Compound	Space group	Case	Method	Result	measured
monoclinic CoBaN$_3$	C2/m	absolute temperature 300 K	r2SCAN	LTC along the c-axis 1.5 W/m·K	-
rhombohedral magnesium indium telluride (MgIn$_2$Te$_4$)	R$\bar{3}$m	absolute temperature 300 K	r2SCAN+rVV10	lattice thermal conductivity (k$_L$) 3.5 W/m·K; lattice thermal conductivity without isotope scattering 3.5 W/m·K; lattice contribution to the thermal conductivity with 100 nm grains 2.3 W/m·K; phonon thermal diffusivity D$_{ph}$ 3.0 mm²/s; volumetric heat capacity at constant volume 1.17 MJ/(m³ K); heat-capacity-weighted anharmonic linewidth (% of frequency) 3.8	-
trigonal Ca$_3$SeS$_2$	P$\bar{3}$m1	absolute temperature 300 K	r2SCAN	lattice thermal conductivity (k$_L$) 10 W/m·K; lattice thermal conductivity without isotope scattering 11 W/m·K; lattice contribution to the thermal conductivity with 100 nm grains 7.0 W/m·K; phonon thermal diffusivity D$_{ph}$ 6.4 mm²/s; volumetric heat capacity at constant volume 1.61 MJ/(m³ K); heat-capacity-weighted anharmonic linewidth (% of frequency) 0.75	-
monoclinic In$_2$SrBa$_2$As$_4$	C2/m	absolute temperature 300 K	r2SCAN+rVV10	lattice thermal conductivity (κ$_l$) along [100] 1.3 W/m·K; lattice thermal conductivity along the b axis 2.4 W/m·K; LTC along the c-axis 1.2 W/m·K	-
Ca2Sb2O7	Fd-3m	at 600 K	r2SCAN	lattice thermal conductivity (k$_L$) 5.4 W/m·K; lattice thermal conductivity without isotope scattering 5.5 W/m·K; lattice contribution to the thermal conductivity with 100 nm grains 4.0 W/m·K; phonon thermal diffusivity D$_{ph}$ 1.8 mm²/s; volumetric heat capacity at constant volume 3.04 MJ/(m³ K); heat-capacity-weighted anharmonic linewidth (% of frequency) 2.7	-
SD-Li$_2$PO$_2$N	-	absolute temperature 300 K	r2SCAN	lattice thermal conductivity (κ$_l$) along [100] 15 W/m·K; lattice thermal conductivity along the b axis 18 W/m·K; LTC along the c-axis 23 W/m·K	-
orthorhombic copper indium sulfide (CuInS$_2$)	Pna2$_1$	absolute temperature 300 K	r2SCAN	lattice thermal conductivity (κ$_l$) along [100] 7.6 W/m·K; lattice thermal conductivity along the b axis 7.7 W/m·K; LTC along the c-axis 9.1 W/m·K	CuInS2 (chalcopyrite, I-42d): thermal conductivity = 0.037 W/(cm K)
NbV2O6	P1	at 300 K	r2SCAN+U	lattice thermal conductivity (κ$_l$) along [100] 9.6 W/m·K; lattice thermal conductivity along the b axis 8.3 W/m·K; LTC along the c-axis 9.1 W/m·K	-
alpha-copper niobate	-	absolute temperature 300 K	r2SCAN	lattice thermal conductivity (κ$_l$) along [100] 5.7 W/m·K; lattice thermal conductivity along the b axis 2.8 W/m·K; LTC along the c-axis 3.6 W/m·K	-
alpha-vanadium(V) oxide	Pmmn	absolute temperature 300 K	r2SCAN+rVV10	lattice thermal conductivity (k$_L$) 7.1 W/m·K; lattice thermal conductivity without isotope scattering 7.1 W/m·K; lattice contribution to the thermal conductivity with 100 nm grains 5.3 W/m·K; phonon thermal diffusivity D$_{ph}$ 3.0 mm²/s; volumetric heat capacity at constant volume 2.39 MJ/(m³ K); heat-capacity-weighted anharmonic linewidth (% of frequency) 2.4	thermal conductivity = 4.4 W/(m K) (298 K)
cesium dysprosium zinc selenide (CsDyZnSe3)	Cmcm	at 600 K	r2SCAN+rVV10	lattice thermal conductivity (k$_L$) 0.76 W/m·K; lattice thermal conductivity without isotope scattering 0.77 W/m·K; lattice contribution to the thermal conductivity with 100 nm grains 0.67 W/m·K; phonon thermal diffusivity D$_{ph}$ 0.55 mm²/s; volumetric heat capacity at constant volume 1.39 MJ/(m³ K); heat-capacity-weighted anharmonic linewidth (% of frequency) 4.5	-
barium strontium zinc phosphide (BaSrZnP2)	Cmc2_1	at 300 K	r2SCAN+rVV10	lattice thermal conductivity (κ$_l$) along [100] 2.4 W/m·K; lattice thermal conductivity along the b axis 1.1 W/m·K; LTC along the c-axis 1.5 W/m·K	-